Formula  Space group  Method  Remark  Result
Co3Pd  Pm-3m  DFT-PBEsol  -  M_tot 5.53 μB per formula unit
RbKPdP₂  Cmc2₁, No. 36  r2SCAN+rVV10  -  net moment 0.00 μB/formula unit
Cu₆ZnFe₂Sn₃S₁₂  I4̄, No. 82  DFT-r2SCAN  -  total spin moment per formula unit 0.00 μB
CsScS₂  I4̄2d, No. 122  r2SCAN+rVV10  -  net magnetic moment 0.00 μB/formula unit
Nb₂PdSe₆  C2/m, No. 12  r2SCAN+rVV10  -  total spin moment 0.00 μB per formula unit
europium thiosilicate  P2₁/m, No. 11  DFT-PBE  -  total magnetic moment 14.0 μB per formula unit
Sr₃Nb₂CS₄  P2/c, No. 13  DFT-r2SCAN  -  magnetic moment per formula unit 0.00 μB
barium chromate(V)  R3̄m, No. 166  r2SCAN+U  -  total spin moment 2.00 μB/formula unit
Rh₆BeP₄  P4̄3m, No. 215  DFT-r2SCAN  -  total magnetic moment 0.00 μB/formula unit
V₃Cr₂C₂H₄  I4/mmm, No. 139  DFT-PBE  -  total magnetic moment per formula unit 0.00 μB
GeSi₂Te₅  P1̄, No. 2  r2SCAN+rVV10  -  magnetic moment per formula unit 0.00 μB
TlCr₂V₃S₈  Cm, No. 8  DFT-r2SCAN  -  total magnetic moment 4.00 μB per formula unit
Gd6BeI12  R-3  DFT-r2SCAN  -  net magnetic moment 0.00 μB per formula unit
bismuth ferrite  P4mm, No. 99  r2SCAN+U+rVV10  -  magnetic moment per formula unit 0.00 μB
Na4CdP2  R-3m  DFT-r2SCAN  -  net moment 0.00 μB/formula unit
YVNi  P4̄m2, No. 115  DFT-r2SCAN  -  M_tot 0.00 μB per formula unit
Ti₃Mn₆ZnAl₂  Immm, No. 71  DFT-PBE  -  magnetic moment 9.71 μB/formula unit
Eu₃NbO₆  P2₁/c, No. 14  DFT-r2SCAN  the magnetic order is undecided  magnetic moment 20.0 μB/formula unit
magnesite (magnesium carbonate)  R3̄c, No. 167  DFT-r2SCAN  -  magnetic moment 0.00 μB per formula unit
NbW₂B₆  P6/mmm, No. 191  DFT-r2SCAN  -  net magnetic moment per f.u. 0.00 Bohr magnetons
KAu2As  I41/amd  r2SCAN+rVV10  -  total magnetic moment 0.00 μB per formula unit
Mg4Ni3Si4  Pm  DFT-r2SCAN  -  magnetic moment 0.00 μB/formula unit
Ag₂HgGeTeSe₃  Cm, No. 8  r2SCANh  -  magnetic moment 0.00 μB/formula unit
FeTaTe3  P21/m  DFT-r2SCAN  other calculations of this phase find no net moment  magnetic moment 2.28 μB per formula unit
CrMn₂Ir  P4/mmm, No. 123  DFT-r2SCAN  -  magnetic moment 4.55 μB per formula unit
Li2YPuO6  R-3  DFT-r2SCAN  -  total spin moment per formula unit 0.00 μB
CuFeV₄O₁₂  C2, No. 5  r2SCAN+U  -  net moment per formula unit 0.00 μB
SrIrF₆  R3̄, No. 148  HISS  -  magnetic moment 1.00 μB/formula unit
CuS₂Cl₆  P1̄, No. 2  r2SCAN+rVV10  -  magnetic moment 0.00 μB/formula unit
Au5Ge2As3  Cm  r2SCAN+rVV10  -  total spin moment 0.00 μB/formula unit
CaMg3(CO3)4  R32  DFT-r2SCAN  -  total magnetic moment per formula unit 0.00 μB
SrCrO₂  P4/mmm, No. 123  PBEsol+U  -  magnetic moment 0.00 μB/formula unit